DFT results

Compound & Symmetry & System & Theory & Defect emission linewidth (FWHM) at T = 300 K [eV] & Huang–Rhys parameter S of the defect center \\
\hline
CaGa2S4 & P21/c & P on S's site & the study of a defect (r²SCAN, along one configuration coordinate) & 0.39 & 14.3 \\